Simulation summary

crystal; symmetry; theory; critical temperature Tc (Coulomb pseudopotential μ* = 0.10) [K]; critical temperature Tc (Coulomb pseudopotential μ* = 0.16) [K]
fluorite-type AuGa2; -; PBEsol with spin–orbit coupling; 1.2; 0.35
L12 MgAg3; Pm-3m; r2SCAN; 0.00; 0.00
B1 Hf4 N3; Pm-3m; PBEsol with spin–orbit coupling; 3.7; 1.2
Al1 C2 V3; P6_3/mmc; r2SCAN; 0.00; 0.00
SrPd2In5; Immm; r2SCAN; 0.00; 0.00
Cu1 Sn2 Sr1; Cmcm; PBEsol with spin–orbit coupling; 1.0; 0.32
Rh1 Sr4 Zn3; Pmm2; r2SCAN; 0.16; 0.00
Au1 Bi2 Pd1; P-3m1; PBEsol with spin–orbit coupling; 0.80; 0.21
C2 Sb1 Se1 Zr4; P-6m2; PBEsol with spin–orbit coupling; 0.44; 0.00
B33 HfNi; Cmcm; r2SCAN; 0.26; 0.00
rock-salt HfC; Fm-3m; PBEsol with spin–orbit coupling; 0.00; 0.00
Au1 Pd1 Pt1 Ti1; I-4m2; r2SCAN; 0.00; 0.00
P2 Pd2 Sr1; I4/mmm; r2SCAN; 1.9; 0.65
Hf2 N3 Y1; P-3m1; r2SCAN; 6.6; 2.8
Heusler Au2HfIn; -; PBEsol with spin–orbit coupling; 0.85; 0.26
Ge1 Sc4 Te3; Cmmm; PBEsol with spin–orbit coupling; 0.00; 0.00
NaAg2; Fd-3m; r2SCAN; 0.00; 0.00
A15 Nb3Ir; -; PBEsol with spin–orbit coupling; 8.4; 4.6
Ca1 P1 Ru2 Si1; I4mm; r2SCAN; 0.91; 0.11
Au1 Ga2 La1 Pt1; P4/nmm; PBEsol with spin–orbit coupling; 3.1; 1.7
SrNiGe; Pnma; r2SCAN; 0.14; 0.00
Al1 Ga6 Y2; P-3m1; r2SCAN; 0.82; 0.15
La1 Pt1; Cmcm; PBEsol with spin–orbit coupling; 0.41; 0.00
Cu1 La1; Pnma; r2SCAN; 0.71; 0.16